- ScTaO₄ (scandium tantalate) in Cmc2₁: SevenNet-0 (machine-learned potential) conventional cell volume (Z = 4) 313.2 Å³
- Pb₂BO₃F in P6₃/m: r²SCAN volume of the conventional unit cell (42 atoms) 675.4 Å³
- NiNa₃P₂O₈ in C2/c: PBE+U cell volume (56 atoms) 664.7 Å³
- TaTi₂C₂ in C2/c: r2SCAN+SOC cell volume V (Z = 4) 249.1 Å³
- PbH2GeO4 in I-42d: r²SCAN volume of the conventional unit cell 372.9 Å³, number of formula units Z 4
- Mg₂SiGeO₆ in C2/m: GGA-PBEsol volume of the conventional unit cell 173.7 Å³, number of atoms in the cell 20, volume per atom 8.687 Å³
- CuMnSb in I-4m2: GGA-PBE unit cell volume 113.1 Å³, number of atoms in the cell 6, volume per atom 18.84 Å³
- WLi₃O₃N in I4̄3m: r²SCAN volume of the conventional unit cell 574.7 Å³, number of formula units Z 8
- molybdenum trioxide-II: r2SCAN+rVV10 conventional cell volume 98.40 Å³, number of atoms in the cell 8, volume per atom 12.30 Å³
- GaTi₄C₂O in P6̄m2: AM05 cell volume V 92.17 Å³, number of formula units Z 1
- WZrK₂N₄ in I4̄: r²SCAN conventional cell volume (16 atoms) 298.2 Å³
- NiThGe₂ in Cmcm: r²SCAN unit cell volume 298.2 Å³, number of atoms in the cell 16, volume per atom 18.64 Å³
- HfSnO4 in C2/m: MACE-MPA-0 (machine-learned potential) unit-cell volume (Z = 4) 339.3 Å³, volume per atom 14.14 Å³
- TiAl3O6 in R3: GGA-PBEsol unit-cell volume (hexagonal axes) 271.8 Å³, number of formula units Z 3
- monoclinic gadolinium niobate: GGA-PBEsol unit cell volume 298.3 Å³, number of formula units Z 4, volume per atom 12.43 Å³
- IrCa₄N₃ in Amm2: r2SCAN+rVV10 unit cell volume 312.8 Å³, number of atoms in the cell 16